Computed values

Formula, Symmetry, System, Method, Remark, Result
Sr3Au9In2, Immm, -, DFT (r2SCAN), -, reflectance (450 nm) 60 %; reflectance (550 nm) 67 %; reflectance (633 nm) 70 %; reflectance (650 nm) 70 %
zinc orthoarsenite (Zn3As2O6), "Pbam, #55", at 300 K, DFT (r2SCAN), -, frequency below which heat is carried in 100 nm grains (50%) 40 cm-1; frequency below which heat is carried in 100 nm grains (90%) 118 cm-1
Ce5Si3, "I4/mcm, #140", -, DFT (r2SCAN), -, shear modulus 38 GPa; Young's modulus 94 GPa
CdZn2S3, "Cc, #9", "S-site vacancy (VS), site 4a at 0.14 0.26 0.87, in the growth that favours it most", r2SCAN with HSE06 band edges, further charges may be stable, formation energy with Fermi level in mid gap 1.80 eV
USn3, Pm-3m, -, DFT (r2SCAN), -, bulk modulus 65 GPa
Ta2Al, P63/mmc, -, HSEsol+SOC, -, lowest optical phonon at the zone centre (negative if imaginary) 42.10 cm⁻¹
SrY2O4, Cmcm, "Zr on Y's site, in the growth that favours it most", r2SCAN with HSE06 band edges, further charges may be stable, formation energy with Fermi level in mid gap -1.40 eV
Ta2V2WFe, "P4mm, #99", -, r2SCAN+rVV10, doubtful, theoretical band gap 0.0 eV
RbSmS2(0001)/strontium fluoride (111) heterojunction, -, -, r2SCAN+rVV10 with HSE06 band edges, 4f levels left out, valence offset (film less substrate) 6.82 eV; conduction offset (film less substrate) 0.839 eV
Np, Pnma, -, PBEsol with spin–orbit coupling, -, electron phonon coupling lambda 0.37; three lowest branches share of lambda 16 %; superconducting temperature 0.12 K; superconducting temperature anisotropic 0.15 K; superconducting temperature by McMillan's formula 0.14 K; superconducting temperature by Allen and Dynes formula 0.14 K
Sr2Ag3Zn4Ga, "P-4m2, #115", -, DFT (r2SCAN), -, elastic constant (C11) 86.1 GPa; elastic constant (C12) 32.0 GPa; elastic constant (C13) 53.2 GPa; elastic constant (C33) 76.9 GPa; elastic constant (C44) 18.1 GPa; elastic constant (C66) 7.5 GPa
Mn2VI6, "C2/m, #12", -, r2SCAN+U+rVV10, -, magnetic moment 0.0 μB per atom